Calculated properties

[AM05] LaScO3 (R3c) (remark: doubtful: the cell and its end members may not have kept one structure): mixing energy relative to La2O3 and Sc2O3 in the R-3c structure = -86.51 meV per atom